Calculated properties

Task: estimate the HSE06+D3 result for a neutral Se vacancy in WOsHfSe6 [P1, no. 1].
Answer: total magnetic moment change ΔM upon vacancy formation 0.00 μB

Q: What does DFT-r2SCAN give for a neutral O vacancy in Zr3GeO8 [Fmm2, no. 42]?
A: The total magnetic moment change ΔM upon vacancy formation is 0.00 μB.

Q: What does DFT-r2SCAN give for a neutral Tl vacancy in Ho5Tl3 [P63/mcm] (remark: 4f moments left out)?
A: The total magnetic moment change ΔM upon vacancy formation is 0.00 μB.

Q: What does DFT-r2SCAN give for a neutral S vacancy in AuLaBaS3 [Cmcm, no. 63]?
A: The total magnetic moment change ΔM upon vacancy formation is 0.00 μB.

Task: estimate the DFT-r2SCAN result for a neutral O vacancy in Li2TiTeO6 [Pnn2].
Answer: total magnetic moment change ΔM upon vacancy formation 0.00 μB

Task: estimate the DFT-r2SCAN result for a neutral Cu vacancy in Zr4PtCu [I422].
Answer: total magnetic moment change ΔM upon vacancy formation 0.00 μB